First-principles data

Formula & Space group & Functional & CIE L* & a* & CIELAB yellow-blue coordinate b* & CIE 1976 a,b chroma \\
\hline
BaPd₂Au₃ & #191 & r2SCAN & 75 & 1 & -1 & 2 \\